crystal; symmetry; system; theory; remark; result
Zn2Si2SbAs3; C2, #5; Si antisite on the Zn site (Si_Zn), in the growth that favours it most; r2SCAN with HSE06 band edges; further charges may be stable; "formation energy E_f of the defect with charge +2 for a Fermi level at the top of the valence band 0.43 eV; formation energy E_f of the defect with charge +1 for a Fermi level at the top of the valence band 1.20 eV; formation energy E_f of the defect with charge 0 for a Fermi level at the top of the valence band 2.18 eV"
ordered CdTe0.75Se0.25; R3m, #160; Se-site F (F_Se), in the growth that favours it most; r2SCAN+rVV10 with HSE06 band edges; -; "formation energy E_f of the defect with charge +1 for a Fermi level at the top of the valence band 0.39 eV; formation energy E_f of the defect with charge -1 for a Fermi level at the top of the valence band 2.50 eV"
wurtsalt ZnZrN2; -; Zn antisite on the Zr site (Zn_Zr), in equilibrium with the phases into which the crystal would decompose; r2SCAN with HSE06 band edges; further charges may be stable; formation energy E_f of the defect with charge -2 for a Fermi level at the top of the valence band 4.57 eV
Ho2Si4CN6; P2_1/c, #14; C vacancy defect (v_C), in the growth that favours it most; r2SCAN with HSE06 band edges; further charges may be stable; "formation energy E_f of the defect with charge -2 for a Fermi level at the top of the valence band 10.95 eV; formation energy E_f of the defect with charge -3 for a Fermi level at the top of the valence band 15.32 eV; formation energy E_f of the defect with charge -4 for a Fermi level at the top of the valence band 19.68 eV"
CaSiO3-walstromite; -; O-site Cl (Cl_O), site 2i at 0.41 0.38 0.41, in the growth that favours it most; r2SCAN with HSE06 band edges; -; "formation energy E_f of the defect with charge +1 for a Fermi level at the top of the valence band -1.48 eV; formation energy E_f of the defect with charge 0 for a Fermi level at the top of the valence band 3.61 eV; formation energy E_f of the defect with charge -1 for a Fermi level at the top of the valence band 7.93 eV"
Sr2MgGe2O7; P-42_1m, #113; O-site F (F_O), site 4e at 0.36 0.86 0.73, in the growth that favours it most; r2SCAN with HSE06 band edges; -; "formation energy E_f of the defect with charge +1 for a Fermi level at the top of the valence band -2.29 eV; formation energy E_f of the defect with charge 0 for a Fermi level at the top of the valence band 1.86 eV; formation energy E_f of the defect with charge -1 for a Fermi level at the top of the valence band 5.66 eV"
Zn3BeO4; Pmn2_1, #31; Zn interstitial (Zn_i), in the growth that favours it most; r2SCAN with HSE06 band edges; further charges may be stable; formation energy E_f of the defect with charge 0 for a Fermi level at the top of the valence band 5.10 eV
Ca3Si8P14; P2_1/c, #14; P-site Ge (Ge_P), site 4e at 0.42 0.68 0.72, in the growth that favours it most; r2SCAN with HSE06 band edges; -; "formation energy E_f of the defect with charge 0 for a Fermi level at the top of the valence band 1.62 eV; formation energy E_f of the defect with charge -1 for a Fermi level at the top of the valence band 1.65 eV"
MgMoTeO6; P2_12_12, #18; Mo vacancy defect (v_Mo), in the growth that favours it most; r2SCAN+rVV10 with HSE06 band edges; -; formation energy E_f of the defect with charge -6 for a Fermi level at the top of the valence band 19.62 eV
ordered Mg0.25Zn0.75S; I-42m, #121; S-site F (F_S), in the growth that favours it most; r2SCAN with HSE06 band edges; further charges may be stable; "formation energy E_f of the defect with charge +1 for a Fermi level at the top of the valence band -0.26 eV; formation energy E_f of the defect with charge -1 for a Fermi level at the top of the valence band 5.21 eV"
PbAs2O6; P-31m, #162; As interstitial (As_i), in the growth that favours it most; r2SCAN with HSE06 band edges; -; "formation energy E_f of the defect with charge +3 for a Fermi level at the top of the valence band -0.37 eV; formation energy E_f of the defect with charge +2 for a Fermi level at the top of the valence band 1.21 eV; formation energy E_f of the defect with charge +1 for a Fermi level at the top of the valence band 2.58 eV; formation energy E_f of the defect with charge 0 for a Fermi level at the top of the valence band 4.86 eV; formation energy E_f of the defect with charge -1 for a Fermi level at the top of the valence band 7.68 eV"
TaON; C2/m; Ta vacancy, site 4i at 0.19 0 0.8, in the growth that favours it most; r2SCAN with HSE06 band edges; -; "formation energy E_f of the defect with charge +1 for a Fermi level at the top of the valence band 5.33 eV; formation energy E_f of the defect with charge 0 for a Fermi level at the top of the valence band 7.87 eV; formation energy E_f of the defect with charge -1 for a Fermi level at the top of the valence band 10.53 eV; formation energy E_f of the defect with charge -4 for a Fermi level at the top of the valence band 16.81 eV; formation energy E_f of the defect with charge -5 for a Fermi level at the top of the valence band 18.03 eV"